DFT results

| Crystal | Space group | System | Functional | Remark | Static relative permittivity | lab value |
|---|---|---|---|---|---|---|
| BaMgCrF7 | P21/c | - | r2SCAN+U and HSE06 | - | 7.7 | - |
| HfNiGe | #216 | - | r²SCAN | - | 22.1 | - |
| Hf3N4 | #227 | - | r²SCAN | - | 51.6 | Hf3N4 (amorphous): static permittivity = 30 (film, grown by atomic layer deposition) |
| Ba4FeRuO8 | #65 | - | r2SCAN+U and HSE06 | - | 28.6 | - |
| SrNiF6 | #148 | on the lattice of CaNiF6 | GGA-PBEsol | - | 7.2 | - |
| SnCl2 | #11 | - | r²SCAN | - | 30.1 | - |
| Sc2GeSe4 | Fd-3m | - | r2SCAN and r2SCAN+rVV10 | - | 21.4 | - |
| Ni5O8 | R-3m | - | r2SCAN+U and HSE06 | - | 10.6 | - |
| Sr3NiIrO6 | #167 | - | PBEsol+U | - | 14.9 | - |
| CuNbO3 | #12 | +1.5% biaxial strain in the (100) plane | GGA-PBEsol | doubtful | 18.2 | - |
| LuScO3 | #62 | - | r²SCAN | - | 29.1 | - |
| Cs2AgRhF6 | Fm-3m | - | GGA-PBEsol | doubtful | 7.7 | - |